DFT results

optB88-vdW run on cubic strontium titanium trioxide finished: unit cell volume (Z = 1) = 60.88 Å³
HSE06 run on La2O7SrTe (space group Cmcm) finished: volume of the conventional unit cell (44 atoms) = 673.2 Å³, volume per atom = 15.30 Å³
HSE06 run on AuCl2Li (space group R-3m) finished: unit cell volume (hexagonal axes, Z = 3) = 270.3 Å³
r2SCAN+D3(BJ) run on AlTaV (space group Imma) finished: volume of the conventional unit cell = 181.7 Å³, number of atoms in the cell = 12
PET-OMat-S (machine-learned potential) run on Mg4Se3Te (space group P-43m) finished: unit-cell volume = 229.8 Å³, number of formula units Z = 1
PBEsol run on HfTiGa4Al6 (space group I-42m) finished: cell volume V = 408.3 Å³, number of formula units Z = 2
r2SCAN run on Ba3Mo2O9 (space group R-3c) finished: unit cell volume (hexagonal axes, 84 atoms) = 1238 Å³
PBEsol run on CNSc4Se2 (space group P2/m) finished: cell volume (8 atoms) = 122.7 Å³, volume per atom = 15.34 Å³
HSE06 run on CuHg4 (space group I4/mmm) finished: volume of the unit cell = 216.8 Å³, number of formula units Z = 2
r2SCAN run on tin(IV) oxide (space group P6_422) finished: unit cell volume = 204.6 Å³, number of atoms in the cell = 9
r2SCAN run on thiospinel magnesium thiochromite finished: conventional cell volume = 1054 Å³, number of atoms in the cell = 56
PET-OMAD-S (machine-learned potential) run on niobium monophosphide (space group P6_3mc) finished: unit-cell volume (Z = 2) = 75.10 Å³
r2SCAN run on Rh2CoAl3 (space group P4/mmm) finished: unit cell volume = 75.74 Å³, number of formula units Z = 1
HISS+SOC run on B2GaLa2N2Ni (space group P-4m2) finished: unit cell volume (8 atoms) = 108.0 Å³, volume per atom = 13.49 Å³
r2SCAN run on AgNp3O12Rb4 (space group Im-3m) finished: unit cell volume (Z = 2) = 650.4 Å³, volume per atom = 16.26 Å³
PBE run on Ba2NdIn (space group Fm-3m) finished: volume of the conventional unit cell = 662.5 Å³, number of atoms in the cell = 16, volume per atom = 41.41 Å³
PBEsol run on P6Ta5 (space group P6_3/mcm) finished: unit cell volume = 359.8 Å³, number of formula units Z = 2, volume per atom = 16.35 Å³
r2SCAN run on Ba2NiPtSe6 (space group Fm-3m) finished: unit cell volume (40 atoms) = 985.8 Å³, volume per atom = 24.65 Å³
PBEsol run on AcRb2Se4Y (space group P2/m) finished: unit cell volume = 259.9 Å³, number of formula units Z = 1, volume per atom = 32.49 Å³
LDA run on 8H-zinc monosulfide finished: volume of the unit cell = 303.3 Å³, number of atoms in the cell = 16
r2SCAN run on N6YZr4 (space group Cmcm) finished: volume of the conventional unit cell (44 atoms) = 561.4 Å³, volume per atom = 12.76 Å³
PBEsol run on cadmium monoxide (space group Pm-3n) finished: volume of the conventional unit cell (Z = 6) = 240.7 Å³
EAM (force field) run on Al2CoCuPt (space group Cm) finished: cell volume = 146.7 Å³, number of atoms in the cell = 10, volume per atom = 14.67 Å³
PBE run on C2MoW (space group Imm2) finished: volume of the unit cell = 83.55 Å³, number of atoms in the cell = 8